Calculated properties

Crystal & Space group & Case & Functional & Remark & Result \\
\hline
TiSnS2Se2 & P-3m1 & - & PBEsol+DMFT & - & coefficient of the T-linear term in the electronic heat capacity 1.344 mJ/(mol K²) \\
TaV2MoS6 & R3 & at 5 GPa & PBEsol+DMFT & - & coefficient of the T-linear term in the electronic heat capacity 57.20 mJ/(mol K²) \\
Ti2Ni3PdAl2 & P-4m2 & - & r²SCAN & - & energy above the hull (EAH) 22 meV atom⁻¹; cohesive energy (E_coh) 4.97 eV atom⁻¹; DOS at EF 0.82 per eV per atom; bare linear specific-heat coefficient γb 15.44 mJ/(mol K²); mass density 6.82 g/cm^3 \\
TaMoSi & P-62m & - & PBEsol+DMFT & - & coefficient of the T-linear term in the electronic heat capacity 2.439 mJ/(mol K²) \\
VW3Cr2B4 & Amm2 & - & r²SCAN & - & energy above the hull (EAH) 0.0 meV atom⁻¹; cohesive energy (E_coh) 6.50 eV atom⁻¹; DOS at EF 0.44 per eV per atom; bare linear specific-heat coefficient γb 10.4 mJ/(mol K²); mass density 12.12 g/cm^3; formation energy per atom including spin-orbit coupling -0.459 eV atom⁻¹ \\
non-crystalline In32.3Zn9.6O58.1 & - & - & r2SCAN+rVV10 & a learned potential made the glass & vibrational entropy at 300 K 2.75 k_B per atom; ZPE 58.9 meV atom⁻¹ \\
Gd2RuB6 & Pbam & - & r²SCAN & - & energy above the hull (EAH) 0.0 meV atom⁻¹; cohesive energy (E_coh) 6.38 eV atom⁻¹; DOS at EF 0.07 per eV per atom; bare linear specific-heat coefficient γb 1.35 mJ/(mol K²); mass density 8.10 g/cm^3 \\
Fe3Rh12Cu & P4/mmm & - & r²SCAN & - & energy above the hull (EAH) 43 meV atom⁻¹; cohesive energy (E_coh) 5.26 eV atom⁻¹; DOS at EF 0.88 per eV per atom; bare linear specific-heat coefficient γb 33.1 mJ/(mol K²); mass density 11.33 g/cm^3 \\
Ni2ZrTe3 & P21/m & - & r2SCAN+rVV10 & - & energy above the hull (EAH) 22 meV atom⁻¹; cohesive energy (E_coh) 4.47 eV atom⁻¹; DOS at EF 0.69 per eV per atom; bare linear specific-heat coefficient γb 9.78 mJ/(mol K²); mass density 6.83 g/cm^3; formation energy per atom including spin-orbit coupling -0.581 eV atom⁻¹ \\
Ti4Rh7Ge6 & Im-3m & - & r²SCAN & - & energy above the hull (EAH) 39 meV atom⁻¹; cohesive energy (E_coh) 5.44 eV atom⁻¹; DOS at EF 0.33 per eV per atom; bare linear specific-heat coefficient γb 13.1 mJ/(mol K²); mass density 8.84 g/cm^3 \\
VNb & Cmmm & - & GGA-PBEsol & - & frequency of the lowest Γ-point optical mode (negative values denote imaginary frequencies) 149.0 cm-1; average linear CTE at 300 K 8.076 ppm/°C; average Grüneisen parameter at 300 K 1.677; heat capacity Cp at 300 K 49.58 J/(mol K); third-law entropy at 298.15 K 65.00 J/(mol K) \\
double perovskite Ba2MnMoO6 & - & - & harmonic phonons (r2SCAN+U, with PBEsol+U's Born charges) & - & r2SCAN+U top-to-bottom frequency ratio of the first phonon gap (1 if gapless) 1.18; E_ZPE (r²SCAN+U) 53.8 meV atom⁻¹; vibrational entropy at 298 K (r2SCAN+U) 248 J/(mol K); r2SCAN+U harmonic constant-volume heat capacity at 298 K 206 J/(mol K); octahedral libration (tilt) frequency at the r²SCAN+U level (imaginary values given as negative) 89 cm-1 \\
TiNbCoSi2 & I-4m2 & at 2.5 GPa & PBEsol+DMFT & - & coefficient of the T-linear term in the electronic heat capacity 35.605 mJ/(mol K²) \\
SrCa(CO3)2 & Pmc21 & - & r²SCAN & - & CV at 50 K 31 J/(mol K); CV at 100 K 85 J/(mol K); CV at 200 K 134 J/(mol K); CV at 298 K 161 J/(mol K); CV at 600 K 208 J/(mol K); CV at 1000 K 231 J/(mol K) \\
RbLaCu2As2 & P-3m1 & - & r²SCAN & - & energy above the hull (EAH) 0.0 meV atom⁻¹; cohesive energy (E_coh) 3.84 eV atom⁻¹; DOS at EF 0.10 per eV per atom; bare linear specific-heat coefficient γb 1.50 mJ/(mol K²); mass density 5.74 g/cm^3 \\
HfSi2GeO8 & Cmmm & - & r²SCAN & - & frequency of the lowest Γ-point optical mode (negative values denote imaginary frequencies) 97.87 cm-1; average linear CTE at 300 K 4.107 ppm/°C; average Grüneisen parameter at 300 K 1.129; heat capacity Cp at 300 K 198.7 J/(mol K); third-law entropy at 298.15 K 157.2 J/(mol K) \\
Ta3W2B12 & R-3m & - & r2SCAN, harmonic, at constant volume & - & r2SCAN harmonic phonon heat capacity at 298 K 270 J/(mol K) \\
Fe3Ni2Pd & Cmmm & - & r²SCAN & - & energy above the hull (EAH) 25 meV atom⁻¹; cohesive energy (E_coh) 4.65 eV atom⁻¹; DOS at EF 0.55 per eV per atom; bare linear specific-heat coefficient γb 7.86 mJ/(mol K²); mass density 9.01 g/cm^3 \\
ScHfIrCo & F-43m & - & PBEsol+DMFT & - & coefficient of the T-linear term in the electronic heat capacity 13.928 mJ/(mol K²) \\
ZrNbV2Ge2 & P4mm & - & r²SCAN & - & energy above the hull (EAH) 10 meV atom⁻¹; cohesive energy (E_coh) 5.51 eV atom⁻¹; DOS at EF 0.42 per eV per atom; bare linear specific-heat coefficient γb 5.88 mJ/(mol K²); mass density 7.39 g/cm^3 \\
Mo2CrRuN4 & P-3m1 & (10-10) slab, 4.9 Å film & PBEsol+DMFT & - & coefficient of the T-linear term in the electronic heat capacity 16.400 mJ/(mol K²) \\
WMn2Si & Fm-3m & - & PBEsol+DMFT & - & coefficient of the T-linear term in the electronic heat capacity 3.820 mJ/(mol K²) \\
CuPtCo2O4 & P2/m & - & PBEsol+DMFT & - & coefficient of the T-linear term in the electronic heat capacity 10.752 mJ/(mol K²) \\
Hf2Pt9Au & P4/mmm & - & r²SCAN & - & energy above the hull (EAH) 11 meV atom⁻¹; cohesive energy (E_coh) 6.38 eV atom⁻¹; DOS at EF 0.64 per eV per atom; bare linear specific-heat coefficient γb 18.1 mJ/(mol K²); mass density 19.96 g/cm^3; formation energy per atom including spin-orbit coupling -0.754 eV atom⁻¹ \\